Calculated properties

- Mn5FeGe3 (space group P63/mcm), (10-10) surface: r²SCAN (remark: on (10−10), next to Mn) r²SCAN barrier height E_b for dissociative chemisorption of gaseous CH₄ 1.165 eV, E_FS(CH₄ dissociation, adjacent fragments, r²SCAN) 0.53 eV, r²SCAN transition state energy for dissociative chemisorption of CH₄ 1.16 eV